HSE06 hybrid DFT run on Ac2PH2Br in P-3m1, #164, bromine-site selenium, 1 in 4 finished: theoretical widest gap in the density of states around E_F = 2.175 eV, theoretical occupied-unoccupied gap = 0.000 eV
AM05 run on Ga3PtBa in I4mm, #107 finished: enthalpy of formation = -0.64 eV atom⁻¹
BEEF-vdW run on AgTa2 in I4/mmm, #139 finished: enthalpy of formation = 0.21 eV atom⁻¹
an optimally tuned hybrid (PBE-based) run on scheelite-type sodium yttrium molybdate in I-4, #82 finished: SR exact-exchange weight from optimal tuning = 21.6 %, mean-square spread of the Wannier orbital chosen for optimal tuning = 1.14 Å²
r2SCAN meta-GGA run on SnTi3O8 in P2, #3, (001) facet, outermost layer 2 O, subsurface TiSn, from the bulk band edges finished: valence band maximum below the vacuum level = 7.58 eV
r2SCAN meta-GGA run on CuRhNi14 in Amm2, #38 finished: electric field gradient V_zz at Rh = -0.57 ×10²¹ V/m², EFG asymmetry parameter η at the Rh site = 0.29, electric field gradient V_zz at Cu = 0.46 ×10²¹ V/m², EFG asymmetry parameter η at the Cu site = 0.10, Cu quadrupolar coupling constant C_Q (absolute value) = 2.45 MHz, highest ν_NQR(Cu) = 1.23 MHz
r2SCAN meta-GGA run on sodium niobate in Pmn21, #31 finished: average Bader charge of Na = 0.89 e, average Bader charge of Nb = 2.88 e, average Bader charge of O = -1.26 e
r2SCAN meta-GGA run on SnPd14Mg in P4/mmm, #123 finished: ε_1 at 633 nm = -13, imaginary permittivity ε″ at 633 nm = 19